1. monoclinic potassium dicyanamide (P2₁/m): HSE06+D3 unit cell volume (12 atoms) 156.8 Å³
2. Gd3B2N4 (Immm): r²SCAN unit cell volume 222.8 Å³, number of atoms in the cell 18
3. hexagonal DyPd₂Ga (P6₃/mmc): GGA-PBE unit cell volume (8 atoms) 151.7 Å³
4. B2 calcium telluride: GGA-PBE unit cell volume (Z = 1) 60.80 Å³
5. tetragonal HfSnO₄ (I4₁/a): MACE-MPA-0 (machine-learned potential) unit cell volume (24 atoms) 279.2 Å³, volume per atom 11.63 Å³
6. VOs3B8 (P63/mmc): r²SCAN unit cell volume 211.7 Å³, number of atoms in the cell 24, volume per atom 8.820 Å³
7. monoclinic CuCd₂ScTe₄ (C2): r²SCAN unit cell volume 524.2 Å³, number of formula units Z 2
8. cubic VTaMoIr (F-43m): HSE unit cell volume (Z = 4) 239.6 Å³
9. WTeO6 (P4/mmm): r²SCAN unit cell volume 107.8 Å³, number of atoms in the cell 8
10. Ag5Cu3F12 (P-62m): r²SCAN unit cell volume (20 atoms) 263.8 Å³
11. trigonal VMoSe₃Te (P3m1): rev-vdW-DF2 unit cell volume (6 atoms) 128.2 Å³, volume per atom 21.36 Å³
12. monoclinic LiSi₂BO₆ (C2): r²SCAN unit cell volume 211.8 Å³, number of atoms in the cell 20